Compound  Space group  Functional  Result
orthorhombic perovskite MgTiO3  Pnma  DFT-r2SCAN  me* 1.20 m₀
Pc Ag₂ZnSiS₄(010)/F4̄3m AlP(111)A heterojunction  -  r²SCAN+rVV10 with HSE06 band edges  VBO (Ag₂ZnSiS₄ − AlP) -0.44 eV; CBO (Ag₂ZnSiS₄ − AlP) 0.28 eV